DFT results

MgPdGa, (10-10) film, about 8 Å thick (on the ordered crystal's own axes) by HISS → WF 4.3 eV
Cs4Ta3VN8 (space group P-4, #81) by r²SCAN → magnetization M 0.0 μB per atom
VNi3(001)/TlCl(100) junction by r2SCAN+rVV10 → shortest distance across the interface 2.30 angstrom
tantalum digermanide (TaGe2) (space group P6_222, #180), (0001)-oriented surface by r²SCAN → surface formation energy 1.9 J m⁻²